Computed values

r²SCAN+rVV10 run on Cs2 Np2 S5 [Cmce] finished: energy above hull = 8 meV/atom, cohesive energy = 4.73 eV/atom, density = 6.07 g/cm³, formation energy with spin-orbit coupling = -1.746 eV/atom
HSE run on Ga2 In4 O9 [C2/m] finished: energy of formation = -1.71 eV/atom
r²SCAN run on K2CdZnF6 [Fm-3m] finished: density = 4.11 g/cm³, energy above competing phases = 10 meV/atom, cohesive energy = 3.71 eV/atom
r²SCAN+D3(BJ)-ATM run on Mg1 S2 [Pa3̄] finished: static permittivity = 8.4
r²SCAN+rVV10 with HSE06 band edges run on film of Rh(111) on Li₂O(110) finished: electron barrier = 3.81 eV
DFT-LDA run on Al1 Pt2 Si1 Zn4 [P6̄m2] finished: density of states within about 0.2 eV of the Fermi level = 0.154 states/eV per atom
GGA-PBEsol run on Ge1 I1 K1 O6 [P312], uniaxial strain ε = -1.2% along [11̄00] finished: volume = 14.7 Å³/atom
GGA-PBEsol run on Au1 Cu1 Si1 [F4̄3m] finished: volume = 15.6 Å³/atom
PET-OMAD-S (machine-learned potential) run on hexagonal MoP finished: lowest optical phonon at the zone centre (negative if imaginary) = 397.0 cm⁻¹
PBEsol+DMFT at 600 K with a fixed double counting, paramagnetic run on Al2 Fe1 Ge1 [P4₂/mnm], double counting: fixed, kelvin: 600 finished: paramagnet's gap by DMFT = 0.0 eV, mass enhancement by DMFT = 1.30, electronic heat capacity coefficient γ by DMFT, per formula unit = 8.4 mJ/(mol K²), paramagnet's largest lasting local moment along one axis by DMFT = 0.30 μB, largest instantaneous local moment along one axis by DMFT = 1.63 μB
r²SCAN run on Ag1 Rh1 S2 [P3m1] finished: mean electron mass = 0.34 m_e
r²SCAN+rVV10 run on cubic ZrN(100)/orthorhombic perovskite NaMgF₃(101) finished: shortest distance across = 2.29 Å, interface dipole = 0.06 eV
HSE06 + SOC run on Ca3 Cu2 P4 Zn2 [P3̄m1], mobile electrons finished: highest power factor over relaxation time (with a coefficient of at least 100 microvolt per K, 300 K) = 13 ×10¹⁰ W/(m K² s)
r²SCAN+rVV10 with HSE06 band edges run on wurtzite InSb [P6₃mc], Sb_In finished: transition level above valence band (+2/+1) = 0.07 eV, transition level below conduction band (+2/+1) = 0.29 eV, transition level above valence band (+1/0) = 0.35 eV, transition level below conduction band (+1/0) = 0.02 eV
r²SCAN+U+rVV10 run on Br6 Cd1 Mn2 [P3̄1m] finished: electron mass (in the ab plane) = 0.41 m_e, electron mass (along c) = 0.54 m_e
r²SCAN+U run on Cs1 Np1 O6 Ta1 [Imma] finished: energy above hull = 0.0 meV/atom, density = 6.93 g/cm³
r²SCAN run on Al3 Hf3 Pd1 Rh2 [P6̄2m] finished: bulk modulus = 162 GPa
r²SCAN run on Ca2 Mg1 Rh2 [Immm] (remark: without LO-TO splitting) finished: top optical phonon = 301 cm-1
r²SCAN and HSE06 run on O6 Pd1 Sb2 [P3̄1m] finished: electronic permittivity = 4.48, ionic permittivity = 5.09, refractive index = 2.12, birefringence = 0.095, reflectance below the gap = 0.128, electronic polarisability = 14.2 Å³ per formula unit
r²SCAN+rVV10 run on Br5 Cd1 Rb3 [I4/mcm] finished: hole mass (in the ab plane) = 4.4 m_e, hole mass (along c) = 6.1 m_e
r²SCAN run on Ge1 Li4 O4 [Cmcm], neutral V_O, 8g site at (0.2, 0.54, 0.25), under O-rich conditions finished: unrelaxed formation energy = 5.31 eV, change of net moment = 0.0 μB
GGA-PBEsol run on V3WAl2C2 [P3m1] finished: lowest optical phonon at the zone centre (negative if imaginary) = 90.42 cm⁻¹
r²SCAN+rVV10 run on Gd1 Hg1 K1 Te3 [Cmcm] finished: electron mass (along a) = 0.19 m_e, electron mass (along c) = 0.36 m_e, electron mass (along b) = 0.43 m_e
r²SCAN+rVV10 run on C44H30N4 [P-1] finished: hole mass (at 4° from [10−1]) = 3.6 m_e, hole mass (at 21° from the normal to the bc plane) = 10 m_e, hole mass (at 5° from b) = 40 m_e